Ho3PON4 in I4/mcm, (112) surface, ending in half a plane of P2O2 over N, from the bulk band edges by hybrid DFT (HSE06) (remark: 4f levels left out) → surface electron affinity χ 2.1 eV
OsBiSe(010) surface in No. 14, 16.0 Å slab by DFT (r2SCAN) → surface electron affinity χ 4.4 eV
PdP2S6 in No. 5, isolated sheet, thickness of 2 layers by DFT (LDA) → surface electron affinity χ 5.5 eV
Na2CdTiO4 in I-4, (100) surface, 10.2 Å film by DFT (PBEsol) → surface electron affinity χ 3.6 eV
NaErCl4(001) surface in No. 13, 6.8 Å slab by DFT (PBEsol) → surface electron affinity χ 6.9 eV
trirutile-type nickel tantalate(110) surface, terminated by 2 O over O, from the bulk band edges by hybrid DFT (HSE06) → surface electron affinity χ 4.3 eV
Ba6Si2O(001) surface in No. 14, terminated by O over 2 Ba, from the bulk band edges by DFT (r2SCAN) → surface electron affinity χ 1.9 eV
BeZnSi2As4(001) surface in No. 82, terminated by half a plane of As over ZnSi, from the bulk band edges by hybrid DFT (HSE06) → surface electron affinity χ 3.9 eV
Bi4(P2Se6)3 in P-1, (-111) surface, ending in 6 Se over Se, from the bulk band edges by r2SCAN+rVV10 → surface electron affinity χ 4.3 eV
Fr2RbNbTe4 in I-42m, (100) surface, 18.4 Å film by HSEsol (remark: doubtful: the cells may differ in a second way, such as a distortion that only some of them made, so their differences needn't come from the stated change) → surface electron affinity χ 3.4 eV
SrHSBr(11-20) surface in No. 186, 4.7 Å slab by hybrid DFT (HSE06) → surface electron affinity χ 2.3 eV
KNaCu2Te2(11-20) surface in No. 164, 4.4 Å slab by HISS → surface electron affinity χ 1.9 eV
antimony oxychloride(100) surface in No. 14, terminated by Cl over Sb and Cl, from the bulk band edges by hybrid DFT (HSE06) → surface electron affinity χ 3.3 eV
CaMnTeO6(0001) surface in No. 149, terminated by half a plane of Ca over 3 O, from the bulk band edges by r2SCAN+U → surface electron affinity χ 2.3 eV
La3AuSiS7(10-10) surface in No. 173, terminated by half a plane of Au over S, from the bulk band edges by hybrid DFT (HSE06) → surface electron affinity χ 3.2 eV
barium zirconate(110) surface in No. 140, terminated by ZrO2 over BaO, from the bulk band edges by hybrid DFT (HSE06) → surface electron affinity χ 1.6 eV
CuZn(OH)3Cl(10-1) surface in No. 11, terminated by Zn over Cl, from the bulk band edges by r2SCAN+rVV10 → surface electron affinity χ 4.7 eV
barium orthovanadate(01-12) surface in No. 166, terminated by O over Ba, from the bulk band edges by DFT (r2SCAN) → surface electron affinity χ 1.9 eV
Ge2STe(110) surface in No. 11, 6.6 Å slab by DFT (LDA) → surface electron affinity χ 4.1 eV
CdHgTe2, (001) slab, approximately 12 Å thick, indexed in the ordered unit cell, with S on the outermost Te sites by WC → electron affinity χ 4.2 eV
La7Mo7O30(11-20) surface in No. 148, terminated by O over O and La, from the bulk band edges by hybrid DFT (HSE06) → surface electron affinity χ 3.8 eV
BiTiTaO6(0001) surface in No. 163, terminated by half a plane of Bi over 3 O, from the bulk band edges by DFT (r2SCAN) → surface electron affinity χ 2.8 eV
Y2ScAlN4 in C2/m, (010) surface, 8.1 Å film by DFT (PBEsol) → surface electron affinity χ 2.5 eV
MgZn3Se4(102) surface in No. 121, terminated by MgZn3Se4 over MgZn3Se4, from the bulk band edges by DFT (r2SCAN) → surface electron affinity χ 3.9 eV